DFT results

Crystal, Space group, System, Method, κ_L along a in a single 100 nm grain [W/mK], Lattice thermal conductivity along the b axis within a single 100 nm grain [W/mK], κ_L along c in a single 100 nm grain [W/mK]
ZnScCrS4, "Imma, No. 74", 600 K, DFT (r2SCAN), 3.0, 3.2, 2.9
Ba3ZnB5O10(PO4), "Pmn21, No. 31", 600 K, DFT (r2SCAN), 1.3, 0.82, 1.0